Computed values

formula & space group & case & method & remark & result \\
\hline
BaSiF$_{6}$ (barium hexafluorosilicate) & R$\bar{3}$ & - & r2SCAN & - & lowest optical phonon at the zone centre (negative if imaginary) 76.82 cm⁻¹; mean electronic relative permittivity 2.114; long-wavelength refractive index (mean over directions) 1.454; birefringence (extraordinary less ordinary index) -0.008 \\
AsTe$_{3}$ & Cmmm & - & r²SCAN+rVV10 & - & states at the Fermi level 0.53 per eV per atom \\
Pnma SnS(100) on P-3m1 MgBr2(0001) & - & - & r²SCAN+rVV10 & - & work of separation 0.218 J/m²; shortest distance across 3.61 Å; interface dipole 0.188 eV \\
C$_{8}$H$_{11}$BO$_{4}$ & P$\bar{1}$ & - & r²SCAN+rVV10 & - & nearest neighbours (H–O) 0.97 Å; nearest neighbours (C–H) 1.08 Å; nearest neighbours (C–O) 1.35 Å; nearest neighbours (B–O) 1.36 Å; nearest neighbours (C–C) 1.39 Å \\
Y$_{3}$RuIn$_{5}$ & P$\bar{6}$2m & - & r2SCAN & - & plasma frequency 3.13 eV; rms Fermi velocity 4.15 ×10⁵ m/s; resistivity times mean free path 22.4 ×10⁻¹⁶ Ω m²; lowest plasma frequency 2.90 eV; highest plasma frequency 3.24 eV; resistivity times mean free path along best axis 21.6 ×10⁻¹⁶ Ω m² \\
In2Ga5P6Sb & R3m & - & HSE06 & - & lattice constant a 4.015 Å; lattice constant c 69.09 Å; density 4.574 g/cm³; mean distance to the nearest neighbour 2.400 Å; shortest distance from Sb to its first shell of neighbours 2.546 Å; longest distance from Sb to its first shell of neighbours 2.802 Å \\
Hf$_{3}$CoB$_{7}$ & Cmcm & - & r2SCAN & - & electrons per atom (filled shells, Hf 5d) 3.0; band centre from the Fermi level (filled shells, Hf 5d) -3.88 eV; electrons per atom (filled shells, Co 3d) 7.8; band centre from the Fermi level (filled shells, Co 3d) -2.72 eV; electrons per atom (filled shells, B 2p) 2.5; band centre from the Fermi level (filled shells, B 2p) -5.32 eV \\
Sr$_{2}$Pd$_{3}$Bi$_{2}$ & C2/m & - & r²SCAN+rVV10 & - & unscreened plasma energy of free electrons 3.63 eV; least unscreened plasma energy over polarisations 2.26 eV; lowest plasmon 11.25 eV; plasmonic quality −ε1/ε2 at 633 nm 0.04; sunlight absorbed by an opaque piece 48 %; daylight through a 10 nm film 34 % \\
Sc6Pd5Sn & Cmmm & - & r2SCAN & - & nearest neighbours (Sc–Pd) 2.81 Å; nearest neighbours (Sc–Sn) 2.95 Å \\
VP$_{2}$O$_{7}$ & Fdd2 & - & r²SCAN+U & - & calculated band gap 2.55 eV \\
a-SiZrBaO$_{x}$ (Si:Zr:Ba = 69:17:14) & - & - & r²SCAN with HSE06's shift & a learned potential made the glass & calculated Tauc gap 6.002 eV; refractive index at 633 nm 1.637 \\
LiTl$_{2}$AgSe$_{4}$ & I$\bar{4}$ & - & HSE06 & - & calculated least direct gap 0.86 eV; calculated band gap with spin-orbit coupling 0.75 eV; calculated least direct gap with spin-orbit coupling 0.75 eV \\
NbMo$_{5}$Pt$_{2}$ & P$\bar{4}$m2 & Pt-site Zn ($\mathrm{Zn_{Pt}}$), substitution level 1/8 & PBEsol & - & density of states within about 0.4 eV of the Fermi level 0.972 states/eV per atom \\
Ba$_{4}$Mo$_{3}$O$_{10}$ & C2/m & - & r²SCAN+U & - & hydrostatic bulk modulus 144 GPa \\
La$_{3}$AlSe$_{2}$ & Immm & - & r²SCAN+rVV10 & - & electrons per atom (filled shells, La 5d) 2.1; band centre from the Fermi level (filled shells, La 5d) -2.35 eV; electrons per atom (filled shells, La 4f) 0.1; band centre from the Fermi level (filled shells, La 4f) -2.04 eV; electrons per atom (filled shells, Al 3p) 2.1; band centre from the Fermi level (filled shells, Al 3p) -0.79 eV \\
BaAu$_{4}$Al$_{8}$Ge & P4mm & - & r2SCAN & - & resistivity times mean free path along worst axis 83.4 ×10⁻¹⁶ Ω m² \\